crystal  space group  case  theory  result  lab value
Re₂VO₉  No. 36  -  r2SCAN+U+rVV10  mean-field ordering temperature 27 K; Curie-Weiss temperature θCW -26 K; spin wave (SW) bandwidth WSW 14 meV; maximum magnon propagation speed 12 km s⁻¹  -
Zr₅HfSc₆  No. 12  -  r²SCAN  average QTAIM charge of Sc 0.96 e; average QTAIM charge of Hf -1.55 e; average QTAIM charge of Zr -0.85 e  -
Se₂S  No. 14  temperature: 900, bands: hse06, carriers: electrons, doping: 19  derived from AMSET without the carriers' screening of phonons (r2SCAN's bands fitted to HSE06's, with spin-orbit coupling), and from the phonons' Boltzmann equation (r2SCAN+rVV10)  peak n-type ZT at 900 K with the lattice thermal conductivity scaled from 300 K 1.41  -
scheelite-type yttrium orthovanadate  -  -2% biaxial strain in the (100) plane  rev-vdW-DF2  E_strained − E_unstrained 6.489 meV/atom; average in-plane stress (tensile positive) -4.398 GPa  -
Ga2In5As2Sb5  R3m  -  r²SCAN  lowest optical phonon frequency at Γ (imaginary shown as negative) 22.64 1/cm  -
Cd₃Sn₂STe₄  No. 12  -  vdW-DF-C09  calculated energy gap 0.00 eV  -
AgCu₇  No. 12  -  r²SCAN  average QTAIM charge of Cu 0.02 e; average QTAIM charge of Ag -0.13 e  -
Al₂InCsCl₈  No. 148  -  r2SCAN+rVV10  electron effective mass 0.74 m_e  -
Ta6O13  C2/m  -  r²SCAN  average QTAIM charge of Ta 2.73 e; average QTAIM charge of O -1.26 e  -
Ga₂Ni₅Ti  No. 139  -  r²SCAN  bare plasma frequency ωpl 3.32 eV; rms Fermi velocity ⟨v_F²⟩^(1/2) 4.30 ×10⁵ m/s; electrical resistivity times electron MFP 21.2 ×10⁻¹⁶ Ω m²; lowest plasma frequency ωp 3.14 eV; plasma frequency along the direction where it is highest 3.41 eV; product of resistivity and electron mean free path along the most favourable axis 19.2 ×10⁻¹⁶ Ω m²  -
RuTiZr  No. 63  -  r²SCAN  V/N 17.2 Å^3/atom  -
chalcostibite copper antimony disulfide  -  at 4 GPa  DFT-LDA  calculated energy gap 0.63 eV  CuSbS2 (Pnma) at ambient pressure: band gap 1.5 eV (approximate)
BaN₂F  No. 59  -  r²SCAN  imaginary part of the interband dielectric function at 0.5 eV 17; imaginary part of the interband dielectric function at 0.75 eV 14; imaginary part of the interband dielectric function at 1 eV 7.3; imaginary part of the interband dielectric function at 1.25 eV 2.7; imaginary part of the interband dielectric function at 1.5 eV 1.4; imaginary part of the interband dielectric function at 2 eV 0.01  -
(NH4)2C2O4·H2O  P21212  -  r2SCAN+rVV10  largest phonon frequency in the Brillouin zone 3410 1/cm; highest long-wavelength LO phonon frequency ωLO 3410 1/cm; DOS-weighted average phonon frequency ωav 1199 1/cm; first-moment Debye temperature 2300 K; width of the largest phonon bandgap 1294 1/cm; zero-point energy 223.0 meV/atom  -
AlPt₂MgSr  No. 119  -  GGA-PBEsol  lowest optical phonon frequency at Γ (imaginary shown as negative) 91.36 1/cm  -
Sn₂BaP₂  No. 166  -  r²SCAN  K0 44 GPa  -